First-principles data

Task: estimate the PBEsol result for FeRh4La2As3 (P-4m2).
Answer: calculated band gap 0.0 eV

Q: What does r2SCAN give for ScFeBa2AsO3 (P4/nmm)?
A: The calculated band gap is 0.6 eV.

Task: estimate the BEEF-vdW result for Ti2Nb3N5 (I4/mmm).
Answer: calculated band gap 0.0 eV

Task: estimate the TASK result for TiSiC2 (P3m1) (external pressure of 3 GPa).
Answer: calculated band gap 1.4 eV

Q: What does PBEsol give for K3RbN4F2 (Cm)?
A: The calculated band gap is 0.0 eV.

Task: estimate the HSE06 result for AlZnCe3S7 (P63).
Answer: calculated band gap 3.1 eV

Task: estimate the HSE06 result for NbAlSrBaO6 (F-43m).
Answer: calculated band gap 4.5 eV

Q: What does HSE06 give for In2CrZr2Se6 (C2/m)?
A: The calculated band gap is 0.4 eV.